Calculated properties

Crystal; Symmetry; System; Method; Remark; Result
ordered Sr0.5Ca0.5MgBi2; No. 107; -; r2SCAN+rVV10; -; "bare intraband plasma frequency ħω_p 4.23 eV; lowest unscreened intraband plasma energy over electric-field directions 0.39 eV; position of the lowest plasmon resonance 1.69 eV; above-plasmon transparency window width 0.00 eV; solar absorptance at zero transmittance 51 %; T_lum (film thickness 10 nm) 44 %"
MnP-type PdSi; -; -; r2SCAN; -; elastic-constant Debye temperature T_D 414.1 K
SrAg2SiS4; No. 23; -; PET-OMat-S (machine-learned potential); -; lowest zone-center optical phonon frequency (negative if imaginary) 47.20 1/cm
a-Si31.7Sr2.4O65.9; -; -; r2SCAN+rVV10; "a learned potential made the glass; the cells have voids"; "high-frequency relative permittivity (ε_∞) 2.21; static dielectric constant 4.56"
La3GaO6; Cmc21; Zr on La's site, site 4a at 0 0.11 0, in the growth that favours it most; r2SCAN with HSE06 band edges; -; formation energy for E_F in the middle of the band gap 0.64 eV
BaMg3TiN4; No. 8; -; r2SCAN; -; volume 14 Å^3/atom
Mn2Co3Si; Cmmm; -; r2SCAN; -; magnetic moment 1.5 μ_B/atom
Cd5OS4; No. 119; terbium dopant on a cadmium site, site 4e at 0 0 0.22; HSE06; 4f levels left out; "(+1/0) donor level above the valence band 1.72 eV; (+1/0) donor level below the conduction band 0.02 eV"